Calculated properties

[a dielectric-dependent hybrid+SOC] Y0.5La0.5ScO3/PbTi0.5Hf0.5O3 heterojunction (substrate: Y0.5La0.5ScO3(001)) (remark: this method failed a lab check: barrier for electrons): band offset CBM(PbHf0.5Ti0.5O3) − CBM(La0.5Y0.5ScO3) = -2.09 eV
[HSE] FrCoTaO2F4 [C2, monoclinic]: theoretical minimum vertical gap between the valence and conduction bands = 4.47 eV, theoretical Eg (with SOC) = 4.41 eV
[HSE] Tl2CeYS4 [P2/m, monoclinic]: theoretical bandgap energy = 2.24 eV
[HSEsol] Cs2NaZnF6 [Fm-3m], at 4 GPa (remark: without LO-TO splitting): top zone-centre optical mode = 448 cm^-1